compound; space group; method; result
Ge3HfO8; P2/m; LDA; unit cell volume (Z = 1) 119.6 Å³
aluminum gallium phosphide (AlGaP2); P-4m2; LDA; "unit cell volume 79.36 Å³; number of formula units Z 1"